DFT results

crystal  symmetry  system  method  result  experiment
orthorhombic Sm2PtGe3  Pmm2, #25  -  DFT-r2SCAN  E_form -0.98 eV atom⁻¹  -
trigonal SrGaSnH  P3m1, #156  -  DFT-PBEsol  calculated band-gap energy 0.44 eV  -
ScNi2As  P63/mmc  -  DFT-r2SCAN  largest site-resolved magnetic moment 0.18 μB; saturation magnetization 0.07 T; absolute spin polarisation at the Fermi level 33 %; energy gain of the FM state over the most stable alternative spin configuration 5 meV per magnetic atom  -
rhombohedral KCr(CO3)2  R-3, #148  -  DFT-r2SCAN  density ρ 2.93 g/cm^3; cohesive energy 5.53 eV atom⁻¹  -
hexagonal Ni3N  -  -  DFT-r2SCAN  E_form 0.03 eV atom⁻¹  -
tetragonal MgZrNi2Bi2  I-42d, #122  -  DFT-HSE06  calculated minimum direct band gap 0.34 eV  -
tetragonal Fe4RhCo3  P4/mmm, #123  neutral cobalt vacancy (site 3 of 3), supercell size: 32 atoms  DFT-r2SCAN  density of states N(E) averaged over approximately EF ± 0.4 eV 0.425 states/eV per atom; degree of spin polarisation around EF -36.52 %; net μ_spin per cell 72.67 μB; highest spin moment of any atom 3.180 μB  -
hexagonal Li2Hg  P6/mmm, #191  -  r2SCAN, for the best-conducting or the mean polarisation  lowest plasmon energy for the most conductive or the average polarisation 10.03 eV  -
rock-salt ZrC  Fm-3m, #225  under 4 GPa  DFT-r2SCAN  electrical resistivity at 300 K 16.9 μΩ cm  ZrC (Fm-3m) at ambient pressure: resistivity = 68 μΩ cm
Heusler LiNi2Sn  -  -  DFT-PBEsol  frequency of the lowest Γ-point optical mode (negative values denote imaginary frequencies) 156.2 1/cm  -
rhombohedral Hf2NiBe3  R-3m, #166  -  DFT-r2SCAN  rigidity modulus 78 GPa; E 195 GPa  -
monoclinic ordered Ge0.5Si0.5O2  C2, #5  under 9 GPa  PBE0@PBE  calculated Eg (direct) 7.106 eV  -